{"formula": "Ti3Sn", "sg": "Cmcm", "xc": "r²SCAN", "conventional cell volume [Å³]": 284.8, "number of formula units Z": 4}
{"formula": "Cu2MnBr8", "sg": "P-1", "xc": "r2SCAN+U+rVV10", "cell volume V (Z = 1) [Å³]": 301.3}
{"formula": "rhombohedral NaN3", "xc": "r2SCAN+rVV10", "unit cell volume (hexagonal axes, 12 atoms) [Å³]": 167.8}
{"formula": "ScGa", "sg": "P21/m", "xc": "LDA", "unit cell volume [Å³]": 74.77, "number of formula units Z": 2}
{"formula": "Rb3GaP2", "sg": "C2/c", "xc": "GGA-PBE", "volume of the unit cell (24 atoms) [Å³]": 1011}
{"formula": "Mn2Fe2Ni", "sg": "I4mm", "xc": "MEAM (force field)", "cell volume V [Å³]": 119.2, "number of atoms in the cell": 10, "volume per atom [Å³]": 11.92}
{"formula": "Y4S4TeSe", "sg": "C2/m", "xc": "GGA-PBEsol", "unit-cell volume [Å³]": 558.9, "number of formula units Z": 2}
{"formula": "LuAsO3", "sg": "R-3c", "xc": "SevenNet-l3i5 (machine-learned potential)", "unit-cell volume (hexagonal axes) [Å³]": 409.4, "number of formula units Z": 6, "volume per atom [Å³]": 13.65}
{"formula": "Ag3Al", "sg": "Pm-3m", "xc": "GGA-PBEsol", "cell volume [Å³]": 64.89, "number of atoms in the cell": 4, "volume per atom [Å³]": 16.22}
{"formula": "FePd3Ag", "sg": "Cmcm", "xc": "r2SCAN+rVV10", "unit-cell volume [Å³]": 294.1, "number of formula units Z": 4, "volume per atom [Å³]": 14.70}
{"formula": "hcp Co", "sg": "P63/mmc", "xc": "MACE-MPA-0 (machine-learned potential)", "unit cell volume [Å³]": 21.73, "number of atoms in the cell": 2}
{"formula": "CaTi2SnO6", "sg": "Amm2", "xc": "r²SCAN", "cell volume [Å³]": 256.6, "number of atoms in the cell": 20}
{"formula": "WCuAl", "sg": "P3_112", "xc": "GGA-PBEsol", "unit cell volume (Z = 3) [Å³]": 126.6}
{"formula": "TiMo6", "sg": "Fmmm", "xc": "GGA-PBEsol", "unit cell volume [Å³]": 429.6, "number of formula units Z": 4, "volume per atom [Å³]": 15.34}
{"formula": "BaNiTe2O8", "sg": "R-3", "xc": "LAK", "unit cell volume (hexagonal axes) [Å³]": 538.5, "number of formula units Z": 3}
{"formula": "ZrGeO4", "sg": "F222", "xc": "MACE-MPA-0 (machine-learned potential)", "unit cell volume [Å³]": 311.2, "number of atoms in the cell": 24, "volume per atom [Å³]": 12.97}
{"formula": "ordered W0.875Mo0.125", "sg": "Im-3m", "xc": "r²SCAN", "unit-cell volume (16 atoms) [Å³]": 254.2}
{"formula": "CoPt3Ge2Si2", "sg": "Pm", "xc": "PET-OMat-S (machine-learned potential)", "unit-cell volume [Å³]": 121.7, "number of formula units Z": 1}
{"formula": "Sc2AlN3", "sg": "I4/mmm", "xc": "r²SCAN", "unit-cell volume [Å³]": 126.1, "number of formula units Z": 2}
{"formula": "NbPN3", "sg": "Amm2", "xc": "r²SCAN", "unit cell volume (10 atoms) [Å³]": 137.9}
{"formula": "GaAlNSb", "sg": "P3m1", "xc": "LDA", "unit-cell volume [Å³]": 71.27, "number of formula units Z": 1}
{"formula": "BaMgBiI", "sg": "P-3m1", "xc": "r2SCAN+rVV10", "cell volume V (Z = 2) [Å³]": 319.3}
{"formula": "Pb4Cd2Se5Te", "sg": "P-3m1", "xc": "HSE", "cell volume [Å³]": 335.7, "number of formula units Z": 1}
{"formula": "CdO", "sg": "Pm-3m", "xc": "r²SCAN", "volume of the conventional unit cell (Z = 1) [Å³]": 24.38, "volume per atom [Å³]": 12.19}